Computed values

Q: What does r2SCAN+rVV10 give for SSe5TiV2 (P3m1)?
A: The mass density is 5.165 g/cm^3, the mean nearest-neighbour distance is 2.484 angstrom, the lattice parameter a is 3.437 angstrom, the lattice parameter c is 18.12 angstrom and the avg. NN distance at the V site (6 neighbors) is 2.476 angstrom.

Task: estimate the r2SCAN+rVV10 result for Al–Hf–Si–O–N glass (19.6 at.% Al, 12 at.% Hf, 6 at.% Si, 56.1 at.% O and 6.2 at.% N) (remark: a learned potential made the glass).
Answer: ρ 5.467 g/cm^3, elastic modulus (E) 137.536 GPa, average coordination number of the cations 4.973, avg. bond length 1.916 angstrom and formation energy -3.110 eV per atom

Task: estimate the r2SCAN result for BaCa4Zn (P4/mmm).
Answer: mass density 2.54 g/cm^3

Q: What does r2SCAN+U give for AlCaF7Mn (P2/m)?
A: The mass density is 2.92 g/cm^3 and the energy relative to the most stable decomposition products is 54 meV/atom.

Task: estimate the r2SCAN+rVV10 result for Ba2Cu2Ni (R-3m).
Answer: mass density 5.51 g/cm^3

Task: estimate the r2SCAN+rVV10 result for SbV (P4/nmm).
Answer: mass density 6.68 g/cm^3, atomization energy per atom 3.66 eV per atom and total density of states (TDOS) at EF 0.863 per eV per atom

Task: estimate the r2SCAN result for NiTe14Zr7 (P-3).
Answer: mass density 6.34 g/cm^3, atomization energy per atom 4.45 eV per atom and total density of states (TDOS) at EF 0.37 per eV per atom

Task: estimate the r2SCAN result for Ge7Mo2SiW2 (I4mm).
Answer: mass density 10.22 g/cm^3, mean nearest-neighbour distance 2.651 angstrom, lattice parameter a 4.679 angstrom, lattice parameter c 16.27 angstrom, mean Ge–neighbor distance (10 nearest neighbors) 2.712 angstrom and mean Si–neighbor distance (10 nearest neighbors) 2.692 angstrom